- La₁₅Ni₈O₃₂Sr (Cm, monoclinic): r2SCAN+U (remark: the magnetic order is undecided) magnetic moment per formula unit 7.00 μB